| Formula | Space group | Method | ΔE$_{f}$ [eV atom⁻¹] |
|---|---|---|---|
| Ho$_{2}$VO$_{4}$(PO$_{4}$) | No. 119 | r2SCAN | -3.32 |